DFT results

- Cu₆FeO₈ (copper iron oxide) [Fm3̄m, #225]: r²SCAN+U+rVV10 density ρ 5.09 g/cm³, formation energy ΔEcp relative to the most competing phases 100 meV atom⁻¹, electronic density of states at the Fermi level N(EF) 0.01 per eV per atom
- CaSnTe₂ (calcium tin telluride) [P4/mmm, #123]: r2SCAN density ρ 5.284 g/cm³, mean distance to the closest neighbouring atom 3.189 Å, lattice constant a 4.516 Å, unit cell dimension c 6.378 Å, avg. NN distance at the Te site (6 neighbors) 3.192 Å
- GaSiO₂(BO₃) [P2₁/c, #14]: r2SCAN density ρ 3.39 g/cm³, formation energy ΔEcp relative to the most competing phases 88 meV atom⁻¹, cohesion energy 6.00 eV per atom
- TaNi5Te2 [I4/mmm]: r²SCAN+rVV10 density ρ 9.29 g/cm³, formation energy ΔEcp relative to the most competing phases 12 meV atom⁻¹, cohesion energy 5.00 eV per atom, electronic density of states at the Fermi level N(EF) 0.52 per eV per atom
- CuIn₂Ge₂N₅ [Cc, #9]: r2SCAN density ρ 6.63 g/cm³, formation energy ΔEcp relative to the most competing phases 89 meV atom⁻¹, cohesion energy 4.07 eV per atom
- Cr₃Si₄O₁₂ [C2, #5]: r²SCAN+U+rVV10 density ρ 3.73 g/cm³, formation energy ΔEcp relative to the most competing phases 56 meV atom⁻¹
- a-Al-Si-O-N (cation ratio Al:Si = 65:35, N/(N+O) = 0.48): r²SCAN+rVV10 (remark: a learned potential made the glass) density ρ 3.05 g/cm³
- a-In–Ge–Se (6 at.% In, 30 at.% Ge and 64 at.% Se): r²SCAN+rVV10 (remark: a learned potential made the glass) density ρ 4.386 g/cm³, modulus of elasticity 17.931 GPa, average coordination number 2.770, average bond length 2.432 Å, formation energy per atom -0.247 eV per atom